AlAu3Ca2 (space group Cm) | DFT-r2SCAN | electrons per atom (filled shells, Au 5d): 9.8 | band centre from the Fermi level (filled shells, Au 5d): -4.84 eV | electrons per atom (filled shells, Al 3p): 2.8 | band centre from the Fermi level (filled shells, Al 3p): -2.81 eV
Bi2InPd8 (space group Immm) | DFT-r2SCAN | electrons per atom (filled shells, Bi 6s): 1.7 | band centre from the Fermi level (filled shells, Bi 6s): -11.47 eV | electrons per atom (filled shells, Bi 6p): 3.1 | band centre from the Fermi level (filled shells, Bi 6p): -4.01 eV
Ir2Pt4Si5 (space group P21/m) | DFT-r2SCAN | bulk modulus: 205 GPa
BaMg5Zn2 (space group Immm) | DFT-r2SCAN | field gradient Vzz (Ba): 6.87 ×10²¹ V/m² | field gradient's asymmetry (Ba): 0.34 | quadrupole coupling size (Ba): 39.2 MHz | highest NQR line (Ba): 20.0 MHz | field gradient Vzz (Zn): 1.00 ×10²¹ V/m² | field gradient's asymmetry (Zn): 0.14
Cl8Cs6V (space group Fm-3m) | DFT-HSE06 | sizes of the largest moments within atomic spheres (V): 2.57 μB
FeI3Tl (space group Pnma) | r2SCAN+U+rVV10 | energy above hull: 0.0 meV/atom | density: 6.31 g/cm³ | formation energy with spin-orbit coupling: -0.510 eV/atom
Ti4AuAsO2 (space group P-6m2) | DFT-r2SCAN | density of states within about 0.2 eV of the Fermi level: 0.448 states/eV per atom
Cs2Cu3CoF12 (space group C2/m) | r2SCAN+U | formation energy: -2.24 eV/atom
La8CoNi2Ir (space group P2/m) | DFT-r2SCAN | magnetic moment: 0.00 μB/atom
Cs3NaTe4 (space group Immm) | DFT-HSE06 | volume: 49.8 Å³/atom
Zn3Ni on amorphous Al2O3 | DFT-r2SCAN (remark: a learned potential made the glass) | work function of the parted electrode: 4.108 eV | unrelaxed work of separation: 0.796 J/m²
CrPd6Ta (space group P4/mmm) | DFT-r2SCAN | states at the Fermi level per eV per atom of its element (Ta 5d): 0.35 | states at the Fermi level per eV per atom of its element (Cr 3d): 1.06 | states at the Fermi level per eV per atom of its element (Pd 4d): 0.18
AlNi2Sc3 (space group P4/mmm) | DFT-r2SCAN | mean Bader basin volume (Sc): 11.4 Å³ | mean Bader basin volume (Ni): 21.1 Å³ | mean Bader basin volume (Al): 25.1 Å³
Cu2InSc2 (space group P4/mbm), (1 0 0)-oriented surface, 7.1-Å-thick slab | DFT-r2SCAN | surface energy: 1.59 J/m2
Ba2Cu2LaO8Ta (space group P4/mmm) | DFT-HSE06 | electronic permittivity: 4.78 | refractive index: 2.19 | birefringence: 0.166 | reflectance below the gap: 0.138 | electronic polarisability: 25.3 Å³ per formula unit
Ca2Ni2Ge2N (space group C2/m) | DFT-r2SCAN | quadrupole coupling size (Ni): 4.11 MHz | highest NQR line (Ni): 2.36 MHz | field gradient Vzz (Ge): 7.62 ×10²¹ V/m² | field gradient's asymmetry (Ge): 0.41 | quadrupole coupling size (Ge): 36.1 MHz | highest NQR line (Ge): 5.93 MHz